Simulation summary

Calculations on B3Cl3K in #148 with r²SCAN yield a unit cell volume (hexagonal axes) of 1009 Å³, a number of formula units Z of 6 and a volume per atom of 24.03 Å³. With HSE, we obtain for Na2O6TeZr in #148 a volume of the unit cell (hexagonal axes) of 358.3 Å³ and a number of formula units Z of 3. Calculations on N4Nb3Ta in #187 with PET-OMAD-S (machine-learned potential) yield a volume of the unit cell of 85.29 Å³ and a number of atoms in the cell of 8. With HSE, we obtain for Li2NaO9 in #44 a cell volume of 254.8 Å³ and a number of atoms in the cell of 24. Calculations on Al5Fe2Mg in #58 with r²SCAN yield a cell volume V of 256.2 Å³ and a number of formula units Z of 2. With r²SCAN, we obtain for AgAl3Zr12 in #123 a conventional cell volume (Z = 1) of 336.5 Å³ and a volume per atom of 21.03 Å³. Calculations on bcc Sn in Im-3m with GFN1-xTB (tight binding) yield a cell volume V of 39.17 Å³ and a number of atoms in the cell of 2. Calculations on fcc platinum with GGA-PBEsol yield a conventional cell volume of 60.16 Å³, a number of atoms in the cell of 4 and a volume per atom of 15.04 Å³. Calculations on BaZnCu2 in C2/m with GGA-PBEsol yield a unit cell volume (8 atoms) of 172.1 Å³. Calculations on Na2HgSnCl6 in R3 with vdW-DF2 yield a unit cell volume (hexagonal axes) of 844.6 Å³, a number of atoms in the cell of 30 and a volume per atom of 28.15 Å³. With PBEsol, at 300 K with vibrations, on the crystal relaxed again in that, we obtain for body-centered cubic molybdenum a unit cell volume (2 atoms) of 30.82 Å³ and a volume per atom of 15.41 Å³. With r²SCAN, we obtain for Ga3InSb4 in #160 a unit cell volume (hexagonal axes) of 730.0 Å³, a number of atoms in the cell of 24 and a volume per atom of 30.42 Å³. Calculations on LaMgNi2P2 in #164 with PET-OMat-S (machine-learned potential) yield a volume of the unit cell of 96.36 Å³ and a number of formula units Z of 1. Calculations on HfIr3 in #221 with LDA yield a unit-cell volume (Z = 1) of 59.58 Å³ and a volume per atom of 14.90 Å³. With r²SCAN, we obtain for CeGeRh2Si in #107 a unit-cell volume (10 atoms) of 175.4 Å³. Calculations on Ba3Fe2MnO8 in #164 with r2SCAN+U yield a unit cell volume of 207.6 Å³, a number of formula units Z of 1 and a volume per atom of 14.83 Å³. Calculations on AlCuNi2 in #123 with WC yield a unit-cell volume (4 atoms) of 44.69 Å³ and a volume per atom of 11.17 Å³. With GGA-PBEsol, we obtain for Be3Se5TeZn3 in #156 a cell volume V (Z = 1) of 246.5 Å³. With PET-OMat-S (machine-learned potential), we obtain for half-Heusler BiErPd a volume of the unit cell (Z = 4) of 300.2 Å³. Calculations on B4SiTi3 in #187 with r²SCAN yield a unit cell volume of 82.00 Å³, a number of formula units Z of 1 and a volume per atom of 10.25 Å³. With r²SCAN, we obtain for half-Heusler RhSbTh a unit cell volume (12 atoms) of 301.4 Å³. With r2SCAN+rVV10, we obtain for Cl2NbSe2 in #2 a conventional cell volume (Z = 2) of 237.7 Å³ and a volume per atom of 23.77 Å³. With vdW-DF3-opt2, we obtain for CNb2Se2 in #164 a volume of the unit cell (Z = 1) of 85.55 Å³. Calculations on LuOsYZn in #216 with GGA-PBEsol yield a unit cell volume (Z = 4) of 310.3 Å³.